tetragonal SrHfO3 (I4/mcm) / DFT-r2SCAN / cell volume V 273.6 Å³ / number of atoms in the cell 20
tetragonal Mn2Fe2CoNi3 (P4mm) / DFT-PBEsol / unit cell volume (Z = 1) 83.67 Å³
greenockite (CdS) / DFT (LDA) / conventional cell volume (4 atoms) 96.25 Å³ / volume per atom 24.06 Å³
trigonal Tl2Te (P-3m1) / DFT-HSE06 / cell volume (3 atoms) 113.0 Å³
tetragonal Mn5FeCo4 (P4/mmm) / MEAM (force field) / unit-cell volume (10 atoms) 115.0 Å³
rhombohedral La4Hf3O12 (R-3) / DFT-HSE06 / cell volume (hexagonal axes, Z = 3) 770.7 Å³
triclinic RbVSe2 (P-1) / r²SCAN+rVV10 / volume of the unit cell 242.3 Å³ / number of atoms in the cell 8
tetragonal Ca2PtGaN (P4/mmm) / vdW-DF-cx / unit-cell volume (Z = 1) 94.53 Å³
β-Sn (I41/amd) / DFT-PBEsol / unit cell volume 107.5 Å³ / number of atoms in the cell 4
CsRb3Au4O4 (Imm2) / DFT-r2SCAN / unit-cell volume (24 atoms) 597.1 Å³ / volume per atom 24.88 Å³
tetragonal Cd2SnGeAs4 (I-42m) / DFT-PBEsol / unit-cell volume 423.3 Å³ / number of formula units Z 2 / volume per atom 26.45 Å³
monoclinic Ti4Co3IrRh4 (P2/c) / DFT-PBEsol / unit cell volume 316.3 Å³ / number of atoms in the cell 24 / volume per atom 13.18 Å³